CoTe2O5 (Pbcn) by r2SCAN+U shifted to the HSE06 gap => real part of the refractive index for E ∥ a at 589 nm 2.19, index of refraction along b at a wavelength of 589 nm 2.23, nc(589 nm) 2.25